Simulation summary

Q: What does r2SCAN+rVV10 give for Cu3SbTe4 (space group I-42m, no. 121) (remark: another defect is cheaper)?
A: The minimum site-exchange energy of two unlike atoms is 1.23 eV.

Q: What does r2SCAN give for MnRhAl2 (space group P4/mmm)?
A: The minimum site-exchange energy of two unlike atoms is 0.22 eV.